Task: estimate the r2SCAN result for NiAs-type ScTe.
Answer: cell volume V 102.6 Å³ and number of atoms in the cell 4

Task: estimate the r2SCAN result for NaSn(BF4)F2 [P1].
Answer: cell volume V (9 atoms) 122.9 Å³

Task: estimate the r2SCAN result for rhombohedral Mg12Zn3InSe16 [R3m].
Answer: cell volume V (hexagonal axes) 4977 Å³, number of formula units Z 6 and volume per atom 25.92 Å³

Task: estimate the MACE-MPA-0 (machine-learned potential) result for cubic Cd3P2 [Ia-3].
Answer: cell volume V (80 atoms) 1960 Å³ and volume per atom 24.50 Å³

Task: estimate the PBE result for KCaAlF6 [P42/mmc].
Answer: cell volume V (18 atoms) 277.0 Å³

Q: What does PW91 give for antifluorite K2Se [Fm-3m]?
A: The cell volume V (Z = 4) is 458.5 Å³ and the volume per atom is 38.21 Å³.

Q: What does PBEsol give for tetragonal Au4ZrS4 [I-42m]?
A: The cell volume V is 397.0 Å³ and the number of formula units Z is 2.

Task: estimate the PBEsol result for trigonal ordered In0.5Al1.5AsBi [P3m1].
Answer: cell volume V 227.2 Å³ and number of atoms in the cell 8

Q: What does PBEsol give for tetragonal ScPb2TaO6 [P4/mbm]?
A: The cell volume V is 265.4 Å³, the number of atoms in the cell is 20 and the volume per atom is 13.27 Å³.

Task: estimate the HSE06 result for rhombohedral CaPtBr6 [R-3].
Answer: cell volume V (hexagonal axes, Z = 3) 712.7 Å³ and volume per atom 29.70 Å³

Q: What does r2SCAN give for tetragonal NbGaAl2 [I4/mmm]?
A: The cell volume V (Z = 2) is 126.2 Å³.

Q: What does PET-OMat-S (machine-learned potential) give for tetragonal Cs2Ge2Cl3Br3 [P4mm]?
A: The cell volume V is 342.9 Å³ and the number of formula units Z is 1.

Task: estimate the r2SCAN+rVV10 result for Cs2RbCdI4Cl [I4/mcm].
Answer: cell volume V (36 atoms) 1535 Å³

Task: estimate the r2SCAN result for ZrSiO4 [I41/amd].
Answer: cell volume V (24 atoms) 262.8 Å³

Q: What does r2SCAN+U give for rhombohedral ZnFe3O6 [R-3]?
A: The cell volume V (hexagonal axes, Z = 6) is 608.4 Å³.

Q: What does PET-OMAD-S (machine-learned potential) give for tetragonal NiPdO2 [I4_122]?
A: The cell volume V (Z = 4) is 174.7 Å³.